Computed values

Ca16Cr15O48S (P-1)
functional: r²SCAN+U
formation enthalpy: -2.60 eV atom⁻¹

FeGeSi30 (P1)
functional: DFT-r2SCAN
n(Fe 3d) per atom summed over filled states: 7.0
occupied Fe 3d band center relative to the valence band maximum: -1.08 eV
n(Ge 4s) per atom summed over filled states: 1.3
occupied Ge 4s band center relative to the valence band maximum: -9.01 eV
n(Ge 4p) per atom summed over filled states: 2.8
occupied Ge 4p band center relative to the valence band maximum: -3.31 eV

Ba4Pt (P2/m)
functional: r²SCAN+rVV10
total spin magnetic moment with spin-orbit coupling: 0.40 μB per formula unit

Au3Ca2Ba (Cmmm)
functional: DFT-r2SCAN
remark: metallic, and in good metals electrons carry most of the heat
ratio of bulk modulus to shear modulus: 2.49
vl: 2.89 km/s
sound velocity vT (shear mode): 1.48 km/s
average acoustic velocity: 1.66 km/s
TD: 166 K
minimum lattice thermal conductivity κ_min: 0.37 W/(m·K)

Fe2CrCl8 (Cm)
functional: r²SCAN+U+rVV10
conduction-band effective mass: 27.00 mₑ

Au5Pd4 (C2/m)
functional: DFT (LDA)
remark: doubtful
RI at 589 nm: 2.239
optical constant k at λ = 589 nm: 3.788

Hf2Nb2C3 (C2/m)
functional: SCAN
remark: doubtful: it includes the strain energy of another functional's geometry
formation enthalpy: -0.88 eV atom⁻¹

ferberite (WFeO4)
functional: rVV10
remark: in its own antiferromagnetic order
net spin moment: 0.00 μ_B/atom

Rb2ZrCl4F2 (C2/m)
functional: r²SCAN+rVV10
electric field gradient (EFG) Vzz at rubidium nuclei: 2.60 ×10²¹ V/m²
quadrupole asymmetry parameter for rubidium: 0.73
magnitude of CQ(Rb): 8.39 MHz
max. NQR freq. (Rb): 4.55 MHz
electric field gradient (EFG) Vzz at zirconium nuclei: -16.7 ×10²¹ V/m²
quadrupole asymmetry parameter for zirconium: 0.04

YbCuAs2 (P4/nmm)
functional: DFT-r2SCAN
N(EF): 0.79 per eV per atom

YbB6 (Pm-3m)
functional: r²SCAN+D3
net spin moment: 0.00 μ_B/atom

Zr0.8Ti0.2O1.45N0.36/4H-SiC
functional: dielectric-dependent PBE0
remark: a learned potential made the glass
computed Eg (insulator): 4.126 eV

VMo6 (R-3m)
functional: DFT-PBEsol
electron-phonon resistivity at 300 K: 5.6 uOhm cm

ZnRu4Ta3 (Pmmm)
functional: DFT-r2SCAN
bare Drude plasma energy: 3.44 eV
minimum principal-axis bare plasma energy ħω_p,min: 2.30 eV
lowest bulk plasmon energy: 16.96 eV
fraction of incident sunlight absorbed by an opaque specimen: 45 %
visible light transmission (VLT) through a 10 nm film: 16 %
spectral extent of optical hyperbolicity: 0.00 eV

CuNi15Co4 (P4/mmm)
functional: r²SCAN with spin–orbit coupling
total spin magnetisation (μ₀M_spin): 1.02 T

Sc4Pb2BaO9 (R-3m)
functional: MACE-MPA-0 (machine-learned potential)
formation enthalpy: -2.93 eV atom⁻¹